DFT results

Sm(SeO3)Cl (Pnma), F on O's site, site 4c at 0.25 0.25 0.81; HSE06 (remark: further charges may be stable; 4f levels left out); charge-state transition level (+/0) referenced to the VBM: 2.73 eV; charge-state transition level (+/0) under the CBM: 3.31 eV; charge-state transition level (0/-) referenced to the VBM: 3.59 eV; charge-state transition level (0/-) under the CBM: 2.45 eV
orthorhombic Fe2CoB2 (Immm); r²SCAN+SOC; orbital moment μ_L of Co for b-axis magnetisation: 0.047 Bohr magnetons; Co orbital moment for magnetization along the a axis: 0.051 Bohr magnetons
orthorhombic BaNi2Si (Pmmn); r2SCAN; imaginary part of the interband dielectric function at 3 eV: 9.1; imaginary part of the interband dielectric function at 5 eV: 4.7
rhombohedral Zr3Mg2 (R-3m), in the Ti3Mg2 lattice; MACE-MPA-0 (machine-learned potential); wavenumber of the lowest-lying optical phonon at the Brillouin zone centre (negative if imaginary): 127.7 cm^-1
monoclinic Sr2CdIrO6 (C2/m); r2SCAN; minimum iridium–oxygen bond distance d_min: 1.93 angstrom; minimum cadmium–oxygen bond distance d_min: 2.24 angstrom; minimum strontium–oxygen bond distance d_min: 2.49 angstrom
trigonal Ru2Cu7Al3 (P3m1), Zn_Cu (next to 4 Al and 10 Cu), 14.3% Zn substitution; PBEsol; density of states within about 0.4 eV of the Fermi energy: 0.526 states/eV per atom
tetragonal Ti3WIr2 (P4/mmm); r2SCAN; reflectivity at 450 nm: 52 %; reflectivity at 550 nm: 55 %; reflectivity at 633 nm: 61 %; reflectivity at 650 nm: 62 %
orthorhombic Mg2PN3 (Cmc2_1); r2SCAN; E_f: -1.1 eV atom⁻¹